{"formula": "Sn5S2Se2Te", "sg": "R3m", "case": "(10-10) biaxial strain, ε = +2.4%", "xc": "HSE03", "remark": "doubtful: the cells may differ in a second way, such as a distortion that only some of them made, so their differences needn't come from the stated change", "energy relative to the unstrained structure [meV/atom]": 5.259}
{"formula": "GeSiO4", "sg": "Cmmm", "case": "+1.5% shear strain between [001] and [100]", "xc": "rigid-ion Morse (force field)", "energy relative to the unstrained structure [meV/atom]": 1.335, "σ_shear [GPa]": 3.216}
{"formula": "NiAu8", "sg": "I4/mmm", "case": "-2% uniaxial strain along [100]", "xc": "EAM (force field)", "energy relative to the unstrained structure [meV/atom]": 2.177, "σ (uniaxial, tension positive) [GPa]": -2.224}
{"formula": "Sn2As2Te5", "sg": "P-3m1", "case": "(0001) biaxial strain, ε = +1%", "xc": "r2SCAN+rVV10", "energy relative to the unstrained structure [meV/atom]": 1.481, "half-trace of the in-plane stress tensor (compression negative) [GPa]": 0.791}
{"formula": "rhombohedral graphite (C)", "sg": "R-3m", "case": "+0.75% uniaxial strain along [11-20]", "xc": "vdW-DF2", "energy relative to the unstrained structure [meV/atom]": 1.497, "σ (uniaxial, tension positive) [GPa]": 6.986}
{"formula": "Cu2ZnCdV2O8", "sg": "C2/m", "case": "(001) biaxial strain, ε = +4.5%", "xc": "r²SCAN", "energy relative to the unstrained structure [meV/atom]": 25.15, "half-trace of the in-plane stress tensor (compression negative) [GPa]": 7.230}
{"formula": "TaNbBi2", "sg": "Pmm2", "case": "(010) biaxial strain, ε = +1%", "xc": "PBEsol", "energy relative to the unstrained structure [meV/atom]": 1.699, "half-trace of the in-plane stress tensor (compression negative) [GPa]": 0.992}
{"formula": "AgZnVO4", "sg": "I-4", "case": "(100) biaxial strain, ε = +0.8%", "xc": "PBEsol", "energy relative to the unstrained structure [meV/atom]": 0.419, "half-trace of the in-plane stress tensor (compression negative) [GPa]": 0.565}